First-principles data

formula & symmetry & theory & result \\
\hline
CsGa$_{27}$Ge$_{25}$Te$_{26}$ & #143 & r²SCAN+rVV10 & cell volume V 2491 Å³; number of formula units Z 1; volume per atom 31.53 Å³ \\
InLiO & #123 & PBEsol & cell volume V 39.72 Å³; number of formula units Z 1 \\
Cr2Mn2C & P4/mmm & vdW-DF & cell volume V (Z = 1) 54.52 Å³ \\
CmSe$_2$ & #225 & rMS-RPBEl & cell volume V (12 atoms) 323.6 Å³ \\
Ge$_2$ZrTiO$_6$ & #225 & LDA & cell volume V (40 atoms) 482.7 Å³ \\
hexagonal HgO & P3121 & r²SCAN+rVV10 & cell volume V 96.24 Å³; number of atoms in the cell 6 \\
Sc$_3$Sn$_4$B & #13 & r²SCAN & cell volume V (64 atoms) 1350 Å³ \\
SiGe$_7$ & #8 & Tersoff (force field) & cell volume V (16 atoms) 356.4 Å³ \\
NbGe2 & Fddd & r²SCAN+SOC & cell volume V (24 atoms) 391.7 Å³; volume per atom 16.32 Å³ \\
CoMnFeS$_4$ & #91 & r²SCAN & cell volume V 478.2 Å³; number of atoms in the cell 28 \\
Ba3La2Sb4 & P21/m & r²SCAN & cell volume V 1382 Å³; number of formula units Z 4; volume per atom 38.39 Å³ \\
CaHfN$_2$ & #129 & mBEEF & cell volume V (8 atoms) 124.8 Å³; volume per atom 15.60 Å³ \\
AgAuInAlS$_2$Se$_2$ & #5 & MACE-MPA-0+D3(BJ) (machine-learned potential) & cell volume V 381.0 Å³; number of formula units Z 2 \\
Sr$_4$SbAs & #63 & LDA & cell volume V 782.3 Å³; number of formula units Z 4 \\
YAgOTe & #166 & PBEsol & cell volume V (hexagonal axes, Z = 6) 484.4 Å³ \\
CoTaO4 & I4_1md, No. 109 & PBE+U & cell volume V (24 atoms) 267.8 Å³ \\